First-principles data

crystal, space group, system, lab value, method, remark, result
Co3Rh8Ga5, Pm-3m, "double counting: fixed, kelvin: 600", -, PBEsol+DMFT at 600 K with a fixed double counting, -, "magnetic-ion character at the poorer band edge in DMFT, set to 0 if gapless or if a wide band determines the gap 0.00 %"
La4RhIn12, Im-3m, -, -, r²SCAN, -, Tc with μ* = 0.10 0.00 K; Tc with μ* = 0.16 0.00 K
SrPbO3, I4/mcm, -, "SrPbO3 (perovskite, Pnma): density 7.828 g/cm³ (from unit-cell volume)", r²SCAN, -, density ρ 7.708 g/cm³; average nearest-neighbor distance 2.246 angstrom; lattice parameter along the a axis 5.854 angstrom; c lattice constant 8.621 angstrom; average of the 6 shortest interatomic distances from the Pb site 2.155 angstrom
Fe2Pt3Al, Pmmm, -, -, r²SCAN, -, net spin moment 1.16 μB per atom
C34H30N2NiO12, P-1, -, -, r2SCAN+rVV10, -, Vzz at the N nucleus -6.70 ×10²¹ V/m²; asymmetry parameter of the electric field gradient at N 0.15; N NQCC (absolute value) 3.31 MHz; max. NQR freq. (N) 2.61 MHz; Vzz at the Ni nucleus -4.56 ×10²¹ V/m²; asymmetry parameter of the electric field gradient at Ni 0.13
LiYO2, P4/nmm, -, -, GGA-PBEsol, -, arithmetic mean of the Voigt and Reuss shear moduli 27.55 GPa; E_VRH 76.79 GPa; elastic tensor component C11 233.2 GPa; elastic tensor component C12 60.16 GPa; elastic tensor component C13 64.15 GPa
Cs2LaS2, R-3m, spin-orbit: if heavy, -, "phonons alone in r2SCAN, at 300 K", -, "ρph(300 K) from r2SCAN with any SOC correction 46.80 μΩ·cm; electron MFP at 300 K (r²SCAN, incl. SOC correction if any) 15.0 nm"
MgHf2Ni4Al, P-3m1, "(11-20) surface, 10.3 Å film", -, HSEsol, -, calculated band-gap energy 0.00 eV
Sb(0001) on MoO2(100) (tugarinovite structure), -, -, -, r2SCAN+rVV10, -, "interface separation energy 0.50 J m-2; effective work of adhesion min(W_sep, 2γ_metal) 0.50 J m-2; Young contact angle θY 49 degrees; film–substrate separation 2.36 angstrom"
Y3PdIn3Ge2, P-62m, -, -, r²SCAN, -, calculated band-gap energy 0.00 eV
MoSiC2, P3m1, -, -, vdW-DF-C09, doubtful: it includes the strain energy of another functional's geometry, ΔEf 0.17 eV/atom
Na2SrBe2F8, R-3m, -, -, HSE, -, lattice parameter along the a axis 5.298 angstrom; c lattice constant 18.82 angstrom; density ρ 3.307 g/cm³; average nearest-neighbor distance 1.742 angstrom
Ni3Co3Ga2, Pmmm, -, -, MACE-MPA-0 (machine-learned potential), -, ΔEf -0.15 eV/atom
V2O5, Cc, -, V2O5 (Pmmn): electronic permittivity 4, r²SCAN, -, peak center of the strongest Raman line 416 1/cm; area fraction of the most intense Raman line in per cent 9; Raman scattering efficiency of the most intense mode 530 ×10⁻⁹ per cm per sr; Raman efficiency summed over all modes 5600 ×10⁻⁹ per cm per sr; mean ε∞ 5.20
Na3BiO3, I-43m, -, -, r²SCAN, -, electron polaron coupling constant α 6.27; αh 6.89; mean longitudinal optical phonon energy 51 meV
Ca2SnGe, P21/m, -, -, r²SCAN, -, average Bader charge of Ca 1.35 e; average Bader charge of Sn -1.22 e; average Bader charge of Ge -1.49 e